Calculated properties

When the point defect V_Al in cubic LiAlGe in F-43m, No. 216 is calculated with r2SCAN with HSE06 band edges (remark: further charges may be stable), the transition level above valence band (-1/-2) is 0.21 eV and the transition level below conduction band (-1/-2) is 0.21 eV.
When the point defect Mg_Al in monoclinic Sr3Al2As4 in C2/c, No. 15 is calculated with hybrid DFT (HSE06) (remark: further charges may be stable), the transition level above valence band (0/-1) is 0.02 eV and the transition level below conduction band (0/-1) is 1.76 eV.